Simulation summary

At the r2SCAN+rVV10 level, MoO2(NO3)2 in P21/c shows a total magnetic moment of 0.00 μB per formula unit.
At the r2SCAN meta-GGA level, cubic NiCo$_3$Se$_4$ in P$\bar{4}$3m, #215 shows a magnetic moment of 0.00 μB per formula unit.
At the r2SCAN+rVV10 level, orthorhombic Na$_2$Au$_3$Bi$_5$ in Ibam, #72 shows a magnetic moment of 0.00 μB/formula unit.
According to r2SCAN meta-GGA, Ba4CoS5 in Pca21 has a net moment per formula unit of 0.00 μB.